| crystal | symmetry | system | functional | remark | result |
|---|---|---|---|---|---|
| Bi3InTe4 | R-3m | - | Meep, on r2SCAN+rVV10 | - | wire-grid polarizer extinction ratio at 193 nm 12.0 dB; pass-axis transmittance of the wire grid at 193 nm 24 % |
| Cu2CdO4 | I41/a | gap: HSE06, wavelength: 193, period: 100, width: 30, height: 150 | an index that was given by hand | with an index that was given by hand | wire-grid polarizer extinction ratio at 193 nm 20.6 dB; pass-axis transmittance of the wire grid at 193 nm 37 %; film n at 193 nm 2.14; film extinction coefficient at 193 nm 0.70 |